DFT results

[HISS] Fe2Zr3Si4, (010) film, about 8 Å thick (on the ordered crystal's own axes), with Mn for the outermost Fe: computed band gap = 0.00 eV
[r2SCAN] HfRh₆SiP₃ (101̄0) surface (P6̄): specific surface energy = 1.64 J m⁻²
[r2SCAN+rVV10] SnBi₃Sb₄ (Amm2): intensity reflection coefficient at 450 nm = 81 %, intensity reflection coefficient at 550 nm = 80 %, intensity reflection coefficient at 633 nm = 78 %, intensity reflection coefficient at 650 nm = 78 %
[r2SCAN] MgRh₄Ga₃ (R3̄m): C11 = 319 GPa, C12 = 131 GPa, C13 = 124 GPa, C33 = 333 GPa, C44 = 90.9 GPa, C14 = -1.1 GPa
[r2SCAN+rVV10] C₂₀H₁₄ClN (P1̄): C44 = 2.8 GPa, C55 = 3.8 GPa, C66 = 8.4 GPa, C14 = -0.2 GPa, C15 = -0.5 GPa, C16 = 1.6 GPa
[HSE06] BaCeAcN₃ (P2₁/m): computed band gap = 1.88 eV
[r2SCAN+rVV10] C₈H₁₀BrN₃O₂ (Cc): DOS effective mass md* of the conduction band = 5.7 mₑ, effective conduction band density of states (300 K) = 3.4e+20 cm^-3, energy difference between the first and second conduction bands = 0.00 eV, mh = 7.9 mₑ, hole DOS mass mdh = 5.6 mₑ, effective density of states in the valence band at 300 K = 3.3e+20 cm^-3
[r2SCAN] h-BN (P63/mmc), N on B's site (remark: N_B(+2) may not be converged): (+/2+) level relative to the valence band maximum = -0.11 eV